{"compound": "wurtzite GeC", "space_group": "P6_3mc", "method": "HSE06", "magnetic moment per formula unit [μB]": 0.00}
{"compound": "Co2PtPd3Ni6", "space_group": "Pmm2", "method": "PBE", "remark": "another spin order may be lower", "magnetic moment per formula unit [μB]": 9.16}
{"compound": "FeSbO4", "space_group": "I41md", "method": "r²SCAN", "total spin moment [μB/formula unit]": 0.00}
{"compound": "Ta3SiO6", "space_group": "R-3", "method": "r2SCANh", "magnetic moment [μB/formula unit]": 0.00}
{"compound": "NbIr3", "space_group": "P6_3/mmc", "method": "r²SCAN", "total magnetic moment per formula unit [μB]": 0.00}
{"compound": "HfVO4", "space_group": "I4_1/a", "method": "r²SCAN", "total spin moment [μB/formula unit]": 1.00}
{"compound": "KNaBaO2", "space_group": "P2_1/m", "method": "r2SCAN+rVV10", "total magnetic moment [μB per formula unit]": 0.00}
{"compound": "Zr8Ru7OsTe8", "space_group": "F-43m", "method": "r²SCAN", "magnetic moment per formula unit [μB]": 0.00}